DFT results

compound	space group	case	functional	remark	result
InAl$_2$N$_3$	I$\bar{4}$m2	under uniaxial strain of -1.5% in the [110] direction	r2SCAN	-	lowest zone-centre optic mode frequency (negative when imaginary) 160.8 1/cm; orientation-averaged phonon thermal conductivity at 300 K 99.75 W m⁻¹ K⁻¹; phonon thermal conductivity perpendicular to the c-axis at 300 K 122.3 W m⁻¹ K⁻¹; directionally averaged lattice thermal conductivity at 300 K without isotope scattering 100.4 W m⁻¹ K⁻¹
CaAl2Si3O10·2H2O	Cc	-	r2SCAN	-	G-modulus 31.5 GPa; tensile modulus 79.4 GPa; ν 0.26; mass per unit volume 2.24 g cm⁻³; bulk modulus (K) 53.9 GPa; universal anisotropy 0.58
Pd$_7$AuSb$_2$	I4/mmm	-	r2SCAN	-	imaginary part of the dielectric constant due to interband transitions at 3 eV 12; imaginary part of the dielectric constant due to interband transitions at 5 eV 5.0
Ta$_2$Rh$_5$Ga	Pbam	-	r2SCAN	-	avg. Bader vol. (Ta) 12.4 Å^3; avg. Bader vol. (Rh) 16.0 Å^3; avg. Bader vol. (Ga) 11.4 Å^3
Y$_4$ZnSb	F$\bar{4}$3m	-	r2SCAN	-	number of interstitial electrons per formula unit 0.37
TaRu$_3$	Pm$\bar{3}$m	(111) face	r2SCAN	-	work function φ 4.7 eV
BeCu$_2$Cl$_4$	I$\bar{4}$2m	-	PBEsol	without LO-TO splitting	highest Γ-point phonon frequency 538 1/cm
Hf2ZnSi2	C2/m	-	r2SCAN	-	imaginary part of the dielectric constant due to interband transitions at 3 eV 16; imaginary part of the dielectric constant due to interband transitions at 5 eV 12
a-Hf$_{18.18}$N$_{18.18}$O$_{45.45}$Si$_{18.18}$	-	F dopant on an O site (FO), site mean, ε$_F$ = ε$_{VBM}$, chemical potentials taken from the total energies of the F$_2$ and O$_2$ molecules	HSE06	this method failed its lab check in oxides; a learned potential made the glass	formation energy of the +1 charge state -2.20 eV; formation energy of the -1 charge state 4.88 eV
ZnCN$_2$	I$\bar{4}$2d	Cu dopant on a Zn site (CuZn)	HSE06	-	zero-phonon energy for electron capture at a centre of charge 0 2.67 eV; structural relaxation energy after a defect of charge 0 captures an electron 0.60 eV; mean phonon energy ħω for electron capture at q = 0 120 meV; lower limit of the Huang-Rhys parameter for electron capture at q = 0 5.0; classical barrier for nonradiative electron capture in the 0 charge state 1.79 eV; PL peak position for radiative electron capture by the 0 charge state 2.07 eV
Ba$_8$PdPtAg$_2$	P2/m	-	r2SCAN	-	formation enthalpy -0.4 eV atom⁻¹
W2Ru5GaB2	P4/mbm	-	r2SCAN	-	Bader partial charge averaged over W sites 0.94 e; Bader partial charge averaged over Ru sites -0.41 e; Bader partial charge averaged over Ga sites 0.47 e; Bader partial charge averaged over B sites -0.14 e
Nb$_3$N$_2$	R$\bar{3}$c	-	r2SCAN+DMFT at 600 K	-	magnetic-ion PDOS normalized to the total DOS at the poorer DMFT gap edge (0 when the gap is absent or determined by a wide band) 0.00 %
Sr$_2$Ir$_3$PdSi$_4$	P$\bar{4}$m2	-	r2SCAN	-	bare conduction-electron plasma energy E$_p$ 3.89 eV; lowest principal unscreened plasma frequency 1.94 eV; lowest-energy plasmon 16.92 eV; −ε$_1$/ε$_2$ at 633 nm 0.96; solar-weighted absorptance of an optically thick sample 35 %; daylight transmission at 10 nm thickness 40 %
InAl$_7$N$_8$	Cm	N on the Al site (NAl), Wyckoff position 4b (0.34, 0.25, 0.18), chemical potentials fixed by the host's decomposition products	r2SCAN with HSE06 band edges	further charges may be stable	E$_f$(q = +2, E$_F$ = E$_{VBM}$) 3.88 eV; E$_f$(q = +1, E$_F$ = E$_{VBM}$) 4.91 eV; E$_f$(q = 0, E$_F$ = E$_{VBM}$) 6.55 eV; E$_f$(q = -1, E$_F$ = E$_{VBM}$) 9.16 eV; E$_f$(q = -2, E$_F$ = E$_{VBM}$) 13.16 eV
Mg$_2$HgZn$_2$S$_5$	I$\bar{4}$m2	constrained to the Mg$_2$HgZn$_2$Se$_5$ lattice	HSE06	-	theoretical direct band gap 2.075 eV
RhAuZn2	I4/mmm	-	r2SCAN	-	theoretical band gap including spin-orbit coupling 0.00 eV
Na2Ca3Al2F14	I213	-	r2SCAN	-	Bader partial charge averaged over Na sites 0.91 e; Bader partial charge averaged over Ca sites 1.70 e; Bader partial charge averaged over Al sites 2.63 e; Bader partial charge averaged over F sites -0.87 e
amorphous Si45Y35B20 oxynitride with 50% N	-	-	r2SCAN+rVV10	a learned potential made the glass	mean Born effective charge of boron 2.05 e; mean Born effective charge of nitrogen -2.43 e; mean Born effective charge of oxygen -2.12 e; mean Born effective charge of silicon 3.20 e; mean Born effective charge of yttrium 3.72 e
Pb$_5$Zr$_4$TiO$_{15}$	P1	-	r2SCAN	-	formation enthalpy -2.7 eV atom⁻¹
ScNbCo$_2$Bi$_2$	Pmn2$_1$	-	HSE06 with spin–orbit coupling	-	thermopower S (undoped, a direction, 600 K) 402 μV/K; thermopower S (undoped, a direction, 900 K) 215 μV/K; thermopower S (undoped, b direction, 600 K) -629 μV/K; thermopower S (undoped, b direction, 900 K) -394 μV/K; thermopower S (undoped, c direction, 600 K) -117 μV/K; thermopower S (undoped, c direction, 900 K) -145 μV/K
Cu(100) (Fm$\bar{3}$m) covered by ZrO$_2$(100) (Pca2$_1$)	-	-	r2SCAN+rVV10	this method missed its lab check	electronic contribution to the film's out-of-plane dielectric constant 4.90
SnCdSe$_2$	P6$_3$mc	-	LDA	-	theoretical direct band gap 1.020 eV
YOF	Pnma	C on O's site, in the growth that favours it most	r2SCAN with HSE06 band edges	-	E$_f$(q = +4, E$_F$ = E$_{VBM}$) -7.48 eV; E$_f$(q = +3, E$_F$ = E$_{VBM}$) -4.71 eV; E$_f$(q = +1, E$_F$ = E$_{VBM}$) 0.72 eV; E$_f$(q = -1, E$_F$ = E$_{VBM}$) 7.69 eV; E$_f$(q = -2, E$_F$ = E$_{VBM}$) 11.97 eV